Calculated properties

Crystal  Space group  System  Functional  Result
D022 VPt3  I4/mmm  -  MEAM (force field)  lowest optical phonon frequency at Γ (imaginary shown as negative) 126.5 1/cm
gold zinc tin telluride (Au2ZnSnTe4)  I-4  in the Au2ZnGeTe4 lattice  PBEsol  lowest optical phonon frequency at Γ (imaginary shown as negative) 15.63 1/cm
rubidium strontium cadmium sulfide (Rb2SrCd2S4)  C2/m  +2% equibiaxial strain in (001)  r2SCAN  lowest optical phonon frequency at Γ (imaginary shown as negative) 42.66 1/cm; mean clamped-ion dielectric constant 4.022; orientationally averaged refractive index in the long-wavelength limit 2.006
gold silver chloride (AuAgCl6)  R-3  -  HSE06  lowest optical phonon frequency at Γ (imaginary shown as negative) 54.71 1/cm